We ran r2SCAN+rVV10 on CoNiF4 [Cmmm, orthorhombic] and found that its magnetic moment is 5.00 μB per formula unit.

When In2SnS [I-42d] is calculated with HSEsol, the magnetic moment is 0.00 μB per formula unit.

We ran r2SCAN meta-GGA on TlTmTe2 [R-3m, rhombohedral] (remark: 4f moments left out) and found that its net magnetic moment is 0.00 μB/formula unit.

When CoNiTi2O6 [R3] is calculated with HSE06 hybrid DFT (remark: not the ground state), the magnetic moment is 5.0 μB per formula unit.

When CuNiF6 [R-3, rhombohedral] is calculated with r2SCAN+U+rVV10, the net magnetic moment per formula unit is 1.00 μB.

We ran DFT (PBEsol) on MgMnRh2 [Fm-3m, cubic] (remark: not the ground state) and found that its total magnetic moment is 3.52 μB/formula unit.

When Fe4Rh5Zn [P4/mmm, tetragonal] is calculated with TASK (remark: another spin order may be lower), the magnetic moment is 18.30 μB/formula unit.

We ran r2SCAN meta-GGA on HfTi3Ge [I4/mmm] and found that its total spin moment is 1.18 μB per formula unit.

We ran r2SCAN meta-GGA on FeCo2Ni3 [P21/m, monoclinic] and found that its magnetic moment is 8.61 μB/formula unit.

We ran LAK on CdMnTe2 [Pmmm, orthorhombic] and found that its net moment per formula unit is 0.00 μB.

When Li2BC [R3m] is calculated with r2SCAN+rVV10, the net magnetic moment is 0.00 μB/formula unit.

When NdTa2N4 [Cmcm] is calculated with r2SCAN meta-GGA (remark: 4f moments left out), the net moment is 0.00 μB per formula unit.

We ran r2SCAN meta-GGA on Mo2CoP2 [Pnma, orthorhombic] and found that its net magnetic moment is 0.00 μB/formula unit.

We ran r2SCAN+U on Cr2F5 [C2/c, monoclinic] and found that its net magnetic moment per formula unit is 0.00 μB.

We ran OFR2 on Ni7Ag [Fm-3m, cubic] (remark: another spin order may be lower) and found that its net magnetic moment is 3.97 μB/formula unit.

When MgCrF6 [R-3, rhombohedral] is calculated with r2SCAN meta-GGA, the magnetic moment is 2.0 μB per formula unit.